When BiSe₂ in C2/m is calculated with r2SCAN+rVV10, the shear modulus is 9.7 GPa, the Young's modulus is 25.9 GPa, the Poisson ratio is 0.34, the density is 6.91 g/cm³, the hydrostatic bulk modulus is 24.5 GPa and the universal anisotropy index is 15.
We ran r2SCAN+U on CoCr₂O₄ spinel and found that its shear modulus is 83 GPa and its Young's modulus is 217 GPa.
When Y₈MgC₄ in C2/m is calculated with r2SCAN, the shear modulus is 32.9 GPa, the Young's modulus is 84.9 GPa, the Poisson ratio is 0.29, the density is 4.42 g/cm³, the hydrostatic bulk modulus is 66.6 GPa and the universal anisotropy index is 1.1.
We ran r2SCAN on Nb₄V₂Si₅ in Ibam and found that its shear modulus is 130 GPa, its Young's modulus is 322 GPa, its Poisson ratio is 0.24, its density is 6.35 g/cm³, its hydrostatic bulk modulus is 203 GPa and its universal anisotropy index is 0.08.